r2SCAN with HSE06 band edges run on Li2B6O9F2 (space group Cc), substitutional beryllium on the boron site (BeB), site 4a at 0.04 0.37 0.6, in the growth that favours it most (remark: further charges may be stable) finished: formation energy with Fermi level in mid gap = 0.68 eV
r²SCAN run on primitive tetragonal YRh4B4(101) surface, B termination above half a plane of Y and Rh finished: work function = 3.7 eV